DFT results

r2SCAN with HSE06 band edges run on tetragonal BaTiO3, Fe atom occupying a Ti lattice site (Fe(Ti)) (remark: further charges may be stable; By its imaginary polar vibration the perfect crystal would distort at 0 K, and these numbers are for the undistorted form) finished: emission width at 300 K (electron capture at charge +1) = 0.67 eV
LDA run on Cs2NaRhI4Br2 [#12] finished: volume = 35 Å³ per atom
r²SCAN run on MgTiZn2 [#123] finished: interband ε2 (0.5 eV) = 24, interband ε2 (0.75 eV) = 26, interband ε2 (1 eV) = 32, interband ε2 (1.25 eV) = 30, interband ε2 (1.5 eV) = 20, interband ε2 (2 eV) = 21
r²SCAN run on (30-31) Sc6InGa surface [#187] finished: surface energy = 1.3 J/m²